First-principles data

Task: estimate the r2SCAN result for the (011) facet of orthorhombic Sr₃Al₂Ge₂ [No. 71] (terminated by Sr over Sr and Ge and, on the other side, terminated by Sr over Ge).
Answer: averaged surface energy E_surf 0.89 J/m² and average of the principal surface stresses (mean of both faces, tension positive) 0.4 N/m

Task: estimate the r2SCAN result for the (10-11) surface of Ag4SnP10 [R3m] (ending in Ag2SnP over 3 P and, on the other side, ending in AgP3 over 3 P).
Answer: averaged surface energy E_surf 0.58 J/m² and average of the principal surface stresses (mean of both faces, tension positive) 0.4 N/m

Task: estimate the r2SCAN result for the (011) facet of Tm-123 (TmBCO) (terminated by O over O and TmCu and, on the other side, terminated by Ba over Cu).
Answer: averaged surface energy E_surf 1.25 J/m² and average of the principal surface stresses (mean of both faces, tension positive) 2.3 N/m

Task: estimate the r2SCAN result for the (100) facet of tetragonal Sc₄Cu₃Ag [No. 123] (terminated by 4 Sc over Cu₃Ag and, on the other side, terminated by Cu₃Ag over 4 Sc).
Answer: averaged surface energy E_surf 1.64 J/m² and average of the principal surface stresses (mean of both faces, tension positive) 1.1 N/m

Q: What does r2SCAN give for the (103) facet of tetragonal AgCuHgGeS₄ [No. 82] (terminated by S over Ge and, on the other side, terminated by Ag over S)?
A: The averaged surface energy E_surf is 0.40 J/m² and the average of the principal surface stresses (mean of both faces, tension positive) is 0.3 N/m.

Q: What does r2SCAN+rVV10 give for the (001) facet of monoclinic HgGeSe [No. 11] (terminated by Hg over Hg and, on the other side, terminated by GeSe over GeSe)?
A: The averaged surface energy E_surf is 0.33 J/m² and the average of the principal surface stresses (mean of both faces, tension positive) is -0.1 N/m.

Task: estimate the r2SCAN result for the (001) facet of orthorhombic Y₆Ag₅Au [No. 65] (terminated by Ag₂Au over 3 Y and, on the other side, terminated by 3 Y over 3 Ag).
Answer: averaged surface energy E_surf 1.33 J/m² and average of the principal surface stresses (mean of both faces, tension positive) 0.6 N/m